Simulation summary

r2SCAN run on ScPd2Zn in Fm-3m finished: electronic DOS at the Fermi energy = 0.56 per eV per atom
r2SCAN run on PtAg4Zn5 in P4/mmm finished: electronic DOS at the Fermi energy = 0.26 per eV per atom
r2SCAN run on Pd5AgP in P4/mmm finished: electronic DOS at the Fermi energy = 0.38 per eV per atom
r²SCAN+rVV10 run on BaSn2Bi in Cmcm finished: electronic DOS at the Fermi energy = 0.32 per eV per atom